DFT results

Mn2CoFe (space group P4/mmm) | LDA (remark: other calculations of this phase find no net moment) | total magnetic moment per formula unit 6.57 μB
TiV3Mo8 (space group P-4m2) | LDA (remark: another spin order may be lower) | total magnetic moment per formula unit 0.82 μB
Ta2Sn (space group P4/nmm) | r²SCAN+rVV10 | M_tot 0.00 μB per formula unit
PbO (space group P6_3mc) | r2SCAN | net moment per formula unit 0.00 μB
TiHfFe4 (space group F-43m) | PBEsol (remark: doubtful) | magnetic moment per formula unit 5.62 μB
MnTiVO4 (space group P4_122) | r²SCAN+U | magnetic moment per formula unit 0.00 μB
TaOsSb (space group F-43m) | optB86b-vdW | net moment 0.00 μB/formula unit
B-Ho2O3 | r2SCAN (remark: 4f moments left out) | magnetic moment per formula unit 0.00 μB
Ti3RhCo4Ir4 (space group P2/m) | r²SCAN+rVV10 (remark: another spin order may be lower) | magnetic moment 6.83 μB per formula unit
L12 Ni3Mn (space group Pm-3m) | TPSS | total spin moment per formula unit 4.83 μB
MgPdF6 (space group R-3) | r2SCAN | net moment per formula unit 0.00 μB
EuCo5As3 (space group Cmcm) | PBE+U (remark: another spin order may be lower) | net magnetisation per formula unit 5.74 μB